First-principles data

Calculations on the indium bismuth vanadium oxide InBiV2O8 (P2/c) (SL with (m, n) = (2, 2)) with r2SCAN meta-GGA yield a mean distance from Bi to its 8 nearest neighbours of 2.443 Å and a mean distance from In to its 8 nearest neighbours of 2.298 Å.